Calculations on Ga3Sc4BN8 (space group Pm) with PET-OMat-S (machine-learned potential) yield a unit-cell volume (16 atoms) of 197.9 Å³. Calculations on TeO3 (space group P21/m) with HSE06 yield a unit-cell volume (56 atoms) of 693.8 Å³. Calculations on AuPd2 (space group C2/c) with BLYP yield a unit-cell volume (12 atoms) of 210.5 Å³. With PBE, we obtain for Pb2OTe (space group R-3m) a unit-cell volume (hexagonal axes, 12 atoms) of 307.3 Å³. With PBEsol, we obtain for SnCdS2 (space group R-3m) a unit-cell volume (hexagonal axes) of 261.6 Å³, a number of atoms in the cell of 12 and a volume per atom of 21.80 Å³. With LDA, we obtain for CH4 (space group I-43m) a unit-cell volume (10 atoms) of 74.73 Å³ and a volume per atom of 7.473 Å³. Calculations on Al2InN2As (space group P3m1) with PBEsol yield a unit-cell volume (Z = 1) of 94.66 Å³ and a volume per atom of 15.78 Å³. With r2SCAN, we obtain for Sn2Al3CoZr3 (space group P-62m) a unit-cell volume of 170.5 Å³ and a number of atoms in the cell of 9. With PBE, we obtain for Al3Ag (space group Pm-3m) a unit-cell volume of 67.76 Å³ and a number of formula units Z of 1. With PET-OMat-S+D3(BJ) (machine-learned potential), we obtain for In4ZnMgO8 (space group F-43m) a unit-cell volume of 727.3 Å³ and a number of formula units Z of 4. Calculations on Au4PbSiP4 (space group Amm2) with PET-OMAD-S (machine-learned potential) yield a unit-cell volume (20 atoms) of 395.9 Å³ and a volume per atom of 19.80 Å³. Calculations on NiRhSr (space group Imma) with vdW-DF3-opt1 yield a unit-cell volume of 208.6 Å³, a number of atoms in the cell of 12 and a volume per atom of 17.38 Å³. With HSE06, we obtain for NaCs2AsBr5Cl (space group I4mm) a unit-cell volume (20 atoms) of 684.0 Å³. With PET-OMat-S (machine-learned potential), we obtain for Hf5TaFe4 (space group P4/mmm) a unit-cell volume of 163.5 Å³, a number of formula units Z of 1 and a volume per atom of 16.35 Å³. With LDA, we obtain for Ga3InTe4 (space group P3m1) a unit-cell volume of 239.4 Å³ and a number of formula units Z of 1. With PBEsol, we obtain for InPt6Ge (space group Fmmm) a unit-cell volume of 497.6 Å³, a number of atoms in the cell of 32 and a volume per atom of 15.55 Å³.